DFT results

According to GFN1-xTB (tight binding), InGa6P7 [I-4m2] has a unit cell volume of 639.1 Å³ and a number of atoms in the cell of 28.

At the r2SCAN meta-GGA level, Sn3SiSeO7 [C2] shows a unit-cell volume (Z = 2) of 334.3 Å³.

According to rev-vdW-DF2, Ba3ZnGa [Amm2] has a cell volume V (10 atoms) of 388.2 Å³ and a volume per atom of 38.82 Å³.

At the r2SCAN meta-GGA level, Zr3AuGa5 [P-62m] shows a unit cell volume (Z = 1) of 161.0 Å³.

According to N12, Ga5AlP4Bi2 [Pmm2] has a volume of the conventional unit cell of 279.4 Å³ and a number of formula units Z of 1.

At the PET-MAD-S 1.6 (machine-learned potential) level, Ca2AuP [Cmcm] shows a unit cell volume of 420.7 Å³ and a number of formula units Z of 4.

According to r2SCAN+D4, H2BPO5 [P1] has a conventional cell volume (9 atoms) of 86.04 Å³.

According to DFT (PBEsol), RhCo2Ni [P3m1] has a conventional cell volume of 45.67 Å³ and a number of formula units Z of 1.

At the PBE+U level, GdCrTeO6 [P-31c] shows a unit-cell volume (18 atoms) of 234.5 Å³.

According to r2SCAN meta-GGA, L12 Fe3Ni [Pm-3m] (remark: doubtful) has a cell volume (Z = 1) of 46.55 Å³ and a volume per atom of 11.64 Å³.

According to r2SCAN+D3(BJ)-ATM, Hf5C4P [Immm] has a unit cell volume of 269.7 Å³ and a number of formula units Z of 2.

According to r2SCAN meta-GGA, Ca2MnFeO5 [Pmc21] has a cell volume V of 220.5 Å³ and a number of atoms in the cell of 18.